DFT results

Crystal, Symmetry, Theory, Mean net atomic charge of Si from Bader analysis [e], Mean net atomic charge of O from Bader analysis [e]
SiO2, C2/c, r2SCAN, 3.37, -1.69